Calculated properties

[DFT (r2SCAN)] tetragonal Na3SbS4 (P-421c) (remark: signs depend on the cell's orientation): nonlinear optical coefficient d14 = -14.1 pm/V
[DFT (r2SCAN)] InScSeS (R3m) (remark: signs depend on the cell's orientation): nonlinear optical coefficient d33 = -67.4 pm/V, nonlinear optical coefficient d22 = 24.2 pm/V, nonlinear optical coefficient d31 = 5.42 pm/V
[DFT (r2SCAN)] ZnMgSe2 (Pmn2_1) (remark: signs depend on the cell's orientation): nonlinear optical coefficient d33 = -10.3 pm/V, nonlinear optical coefficient d31 = 5.81 pm/V, nonlinear optical coefficient d32 = 4.29 pm/V
[DFT (r2SCAN)] CaO2 (Pna2_1) (remark: signs depend on the cell's orientation): nonlinear optical coefficient d33 = 5.93 pm/V, nonlinear optical coefficient d31 = 1.46 pm/V, nonlinear optical coefficient d32 = 1.24 pm/V
[DFT (r2SCAN)] ZnMg3O4 (Cm) (remark: signs depend on the cell's orientation): nonlinear optical coefficient d31 = 1.88 pm/V, nonlinear optical coefficient d11 = 1.53 pm/V, nonlinear optical coefficient d33 = -1.34 pm/V, nonlinear optical coefficient d12 = -1.22 pm/V, nonlinear optical coefficient d13 = 0.55 pm/V, nonlinear optical coefficient d32 = -0.15 pm/V
[DFT (r2SCAN)] Li2PO2N (Cmc2_1) (remark: signs depend on the cell's orientation): nonlinear optical coefficient d32 = -0.68 pm/V, nonlinear optical coefficient d31 = -0.35 pm/V, nonlinear optical coefficient d33 = 0.33 pm/V
[DFT (r2SCAN)] BaSi7P10 (P1) (remark: signs depend on the cell's orientation): nonlinear optical coefficient d11 = -78.8 pm/V, nonlinear optical coefficient d23 = -78.6 pm/V, nonlinear optical coefficient d31 = 56.0 pm/V, nonlinear optical coefficient d32 = 44.3 pm/V, nonlinear optical coefficient d12 = 43.1 pm/V, nonlinear optical coefficient d33 = -39.0 pm/V
[DFT (r2SCAN)] HgMg2Te3 (Cc) (remark: signs depend on the cell's orientation): nonlinear optical coefficient d33 = -65.3 pm/V, nonlinear optical coefficient d12 = -39.4 pm/V, nonlinear optical coefficient d11 = 38.1 pm/V, nonlinear optical coefficient d32 = 28.3 pm/V, nonlinear optical coefficient d31 = 26.9 pm/V, nonlinear optical coefficient d13 = 1.20 pm/V
[DFT (r2SCAN)] MgZnTeSe (R3m) (remark: signs depend on the cell's orientation): nonlinear optical coefficient d22 = 17.7 pm/V, nonlinear optical coefficient d33 = -16.2 pm/V, nonlinear optical coefficient d31 = 8.04 pm/V
[DFT (r2SCAN)] SnPtTh (F-43m) (remark: signs depend on the cell's orientation): nonlinear optical coefficient d14 = -272 pm/V
[DFT (r2SCAN)] CaH4C4O6 (C222_1) (remark: signs depend on the cell's orientation): nonlinear optical coefficient d14 = -0.68 pm/V
[DFT (r2SCAN)] Ba2NO6H3 (P-62m) (remark: signs depend on the cell's orientation): nonlinear optical coefficient d11 = 0.16 pm/V